Task: estimate the r2SCAN meta-GGA result for Ba2Cu5Zn5 in Pmmm.
Answer: Ba-5d N(EF) per eV per Ba atom 1.15, Cu-3d N(EF) per eV per Cu atom 0.11 and Zn-3d N(EF) per eV per Zn atom 0.009

Task: estimate the r2SCAN+rVV10 with HSE06 band edges result for Mg vacancy in MgZnSe2 in Pmn21.
Answer: N_unpaired (q = +2) 0.00, N_unpaired (q = -1) 1 and N_unpaired (q = -2) 0.00

Task: estimate the r2SCAN+rVV10 result for C6H8N10 in P21/c.
Answer: energy above the ground-state hull 41 meV per atom, cohesive energy 4.86 eV per atom and mass density 1.62 g cm⁻³

Task: estimate the r2SCAN meta-GGA result for Lu2Co3NiSi4 in Ibam (Ibam order with 25% unlike pairs).
Answer: mass density 8.299 g cm⁻³, average nearest-neighbour interatomic distance 2.380 Å, lattice parameter a 9.617 Å, unit-cell parameter b 10.74 Å and lattice parameter c 5.405 Å

Task: estimate the r2SCAN+rVV10 result for C12H14AgN3O3S in Pc.
Answer: stiffness coefficient c11 37.2 GPa, stiffness coefficient c12 13.2 GPa, stiffness coefficient c13 27.0 GPa, stiffness coefficient c22 32.3 GPa, stiffness coefficient c23 13.9 GPa and stiffness coefficient c33 34.9 GPa

Task: estimate the r2SCAN+U result for K2LiNiCl6 in R-3m.
Answer: theoretical band gap 0.0 eV

Task: estimate the r2SCAN+rVV10 result for the TiTc (110)/FeP2 (010) interface.
Answer: minimum interfacial distance 2.24 Å and interfacial dipole -0.62 eV

Task: estimate the r2SCAN meta-GGA result for MnNiRuSi in F-43m.
Answer: per-atom electron population of the occupied Mn(3d) states 5.6, DOS-weighted average of E − EF over occupied Mn 3d states -3.14 eV, per-atom electron population of the occupied Ni(3d) states 8.8, DOS-weighted average of E − EF over occupied Ni 3d states -3.17 eV, per-atom electron population of the occupied Ru(4d) states 7.6 and DOS-weighted average of E − EF over occupied Ru 4d states -3.29 eV

Task: estimate the r2SCAN+rVV10 result for the (100) surface of Cs3AlP2 in P21/c (Cs termination above Cs and P, from the bulk band edges).
Answer: CBM depth below vacuum 0.7 eV

Task: estimate the r2SCAN meta-GGA result for tin(II) oxysulfate in P-421c.
Answer: √⟨u²⟩ per Cartesian component for Sn at 0 K 0.042 Å, √⟨u²⟩ per Cartesian component for S at 0 K 0.047 Å and √⟨u²⟩ per Cartesian component for O at 0 K 0.068 Å

Task: estimate the HSE06 + SOC result for AgInS2 in R-3m.
Answer: relaxation-time-normalized electrical conductivity of the undoped crystal parallel to the a axis at 600 K 0.0040 ×10¹⁸ per Ω m s, relaxation-time-normalized electrical conductivity of the undoped crystal parallel to the a axis at 900 K 0.12 ×10¹⁸ per Ω m s, c-axis electrical conductivity per relaxation time σ/τ of the undoped material at 600 K 0.0044 ×10¹⁸ per Ω m s and c-axis electrical conductivity per relaxation time σ/τ of the undoped material at 900 K 0.13 ×10¹⁸ per Ω m s

Task: estimate the r2SCAN+rVV10 shifted to the HSE06 gap result for RbK2AgO in P4/mmm.
Answer: theoretical absorption onset relative to the band gap 0.15 eV, threshold energy for direct absorption of 10 per micrometer 2.13 eV, direct contribution to the absorption coefficient at 589 nm 9.9 per μm and limiting efficiency of a 0.5-micrometre-thick solar cell based on the direct absorption spectrum 28.2 %

Task: estimate the r2SCAN meta-GGA result for Sr2Zn3Al2 in C2/m.
Answer: CIELAB lightness 83, a* (CIELAB colour) -1, b* 1 and colour coordinate C* (CIELAB) 1

Q: What does r2SCAN+rVV10 give for TlMgMnTe3 in P21/m?
A: The cell volume per atom is 31 Å^3/atom.

Task: estimate the r2SCAN+U result for BaVMo2O8 in P-3m1.
Answer: per-atom electron population of the occupied Ba(5p) states 5.9, band center ε_5p − E_VBM of occupied Ba states -13.57 eV, per-atom electron population of the occupied V(3d) states 3.3, band center ε_3d − E_VBM of occupied V states -1.58 eV, per-atom electron population of the occupied Mo(4d) states 3.4 and band center ε_4d − E_VBM of occupied Mo states -6.73 eV

Task: estimate the r2SCAN meta-GGA result for TaAu8 in I4/mmm.
Answer: ħω_p (intraband, unscreened) 5.44 eV, minimum unscreened plasma energy over polarizations 4.80 eV, −ε1/ε2 at 633 nm 0.76, total solar absorptance of an opaque surface 32 %, daylight transmittance of a 10 nm film 31 % and spectral width of the hyperbolic regime 0.00 eV

Q: What does r2SCAN+rVV10 give for the WN (10-12)/Cu2CdSnS4 (001) interface?
A: The minimum interfacial distance is 2.40 Å and the interfacial dipole is -0.43 eV.

Task: estimate the r2SCAN+rVV10 result for C22H12N2 in P21/c.
Answer: electron mass parallel to the b-axis 1.8 mₑ, effective electron mass in the a direction 2.9 mₑ and conduction-band effective mass normal to the (001) plane 14 mₑ

Task: estimate the PET-OMAD-S (machine-learned potential) result for Pt2AuCu2Pd3 in C2/m.
Answer: shear sound speed (polycrystalline) 1.973 km/s and Debye temperature from elastic constants 273.0 K

Q: What does r2SCAN+rVV10 with HSE06 band edges give for the Se_i defect in ordered Mg0.25Cd0.75Se in P-43m?
A: The ε(+2/+1) − Ev is 0.04 eV, the Ec − ε(+2/+1) is 2.00 eV, the ε(+1/0) − Ev is 0.42 eV and the Ec − ε(+1/0) is 1.62 eV.

Q: What does r2SCAN meta-GGA give for Ba6Y3Cu9O20 in Pmmm?
A: The per-atom electron population of the occupied Ba(5p) states is 5.9, the DOS-weighted average of E − EF over occupied Ba 5p states is -11.23 eV, the per-atom electron population of the occupied Y(4d) states is 1.2, the DOS-weighted average of E − EF over occupied Y 4d states is -3.71 eV, the per-atom electron population of the occupied Cu(3d) states is 9.2 and the DOS-weighted average of E − EF over occupied Cu 3d states is -2.67 eV.

Q: What does r2SCAN meta-GGA give for SbIn3O6 in P21/m?
A: The cell volume per atom is 13 Å^3/atom.

Task: estimate the r2SCAN+rVV10 result for NbMo2Te6 in C2/m.
Answer: Mo NQCC (absolute value) 3.81 MHz and highest NQR transition frequency for Mo 1.14 MHz

Q: What does r2SCAN+rVV10 give for CaMgIn2Cl6 in R-3?
A: The cell volume per atom is 26 Å^3/atom.